Computed values

We ran r²SCAN on the (001) surface plane of PdSn<sub>3</sub> (Cmce, No. 64) (outermost layer half a plane of Pd, subsurface 3 Sn) and found that its outward relaxation of surface Pd atoms relative to the slab center is -0.49 Å.

When GdMo<sub>5</sub>O<sub>8</sub> (P2<sub>1</sub>/c, No. 14) is calculated with r2SCAN+U, the hull distance is 200 meV/atom and the ρ is 7.15 g/cm³.

We ran r2SCAN+rVV10 on C23H34O3 (P1) and found that its mean atoms-in-molecules (AIM) basin volume for C is 8.2 Å³, its mean atoms-in-molecules (AIM) basin volume for H is 6.6 Å³ and its mean atoms-in-molecules (AIM) basin volume for O is 16.0 Å³.

We ran r²SCAN on ordered In<sub>0.25</sub>Al<sub>0.75</sub>P<sub>0.75</sub>As<sub>0.25</sub> (Pmm2, No. 25) and found that its lowest optical phonon frequency at Γ (imaginary shown as negative) is 75.53 cm⁻¹, its ε<sub>∞</sub> (isotropic average) is 8.043 and its mean long-wavelength refractive index is 2.836.

We ran r²SCAN on Zr<sub>2</sub>AlC (R-3m, No. 166) and found that its K<sub>0</sub> is 127 GPa.

When KReBr<sub>6</sub> (R-3, No. 148) (-3% (0001) biaxial strain) is calculated with PET-OMat-S (machine-learned potential), the atomic volume is 35 Å³ per atom.

We ran r²SCAN on NdP<sub>3</sub>O<sub>9</sub>·3H<sub>2</sub>O (P-6, No. 174) and found that its K<sub>0</sub> is 45 GPa.

We ran GGA-PBEsol on the (100) surface plane of Pt<sub>4</sub>Cu<sub>3</sub> (I4/mmm, No. 139) (film thickness 4.1 Å) and found that its density of states within about 0.2 eV of the Fermi energy is 1.242 states/eV per atom.